First-principles data

Calculations on BaAu$_2$GaGe (space group P4/nmm) with r2SCAN meta-GGA yield a bulk modulus B of 73 GPa. Calculations on Sn2Se3 (space group R-3m) with rVV10 yield a bulk modulus B of 42 GPa. Calculations on MgAl$_2$GeN$_4$ (space group I$\bar{4}$2m) with PET-OMAD-S (machine-learned potential) yield a bulk modulus B of 175 GPa. Calculations on Mg$_3$NbIr$_4$ (space group I4/mmm) with PET-OMat-S (machine-learned potential) yield a bulk modulus B of 166 GPa.